Computed values

When chalcopyrite MgSnP2 (temperature: 300) is calculated with PBEsol, the lattice thermal conductivity κl parallel to c at room temperature from Boltzmann transport calculations with the PBEsol functional is 15.69 W/m·K.
When MgZr4N6 (C2/m) (temperature: 300) is calculated with PBEsol, the lattice thermal conductivity κl parallel to c at room temperature from Boltzmann transport calculations with the PBEsol functional is 6.98 W/m·K.